Fe₃Sc₂GaO₉ [P3̄c1, No. 165] was studied in r2SCAN+U, where its volume of the conventional unit cell (Z = 2) equals 326.1 Å³ and its volume per atom equals 10.87 Å³.
Sr2FeNbO6 [I4/m] was studied in r2SCAN+U, where its volume of the conventional unit cell (20 atoms) equals 250.6 Å³ and its volume per atom equals 12.53 Å³.